Task: estimate the HSE06 result for tetragonal AuCoPd2As2 (space group P-4m2) (remark: doubtful).
Answer: cell volume 97.79 Å³ and number of formula units Z 1